DFT results

When N on O's site in YBi(PO4)2 (I-4m2) (site 8i at 0.17 0 0.66) is calculated with r²SCAN with HSE06 band edges, the ZPL of the conduction-band-to-defect transition (initial charge state 0) is 4.41 eV, the E_rel (e⁻ capture at q = 0) is 1.47 eV, the average phonon energy ⟨ħω⟩ for electron trapping at a defect of charge 0 is 72 meV, the lower-bound Huang-Rhys factor for capture of an electron by the defect with charge 0 is 20.6 and the emission peak energy for radiative electron capture in charge state 0 is 2.93 eV.
We ran r²SCAN with HSE06 band edges on a N atom occupying a P lattice site (N_P) in zuktamrurite (FeP2) and found that its ZPL of the conduction-band-to-defect transition (initial charge state +1) is 0.87 eV, its E_rel (e⁻ capture at q = +1) is 0.22 eV, its average phonon energy ⟨ħω⟩ for electron trapping at a defect of charge +1 is 47 meV, its lower-bound Huang-Rhys factor for capture of an electron by the defect with charge +1 is 4.8, its configuration-coordinate crossing-point barrier for electron capture by the +1 charge state is 0.47 eV and its emission peak energy for radiative electron capture in charge state +1 is 0.65 eV.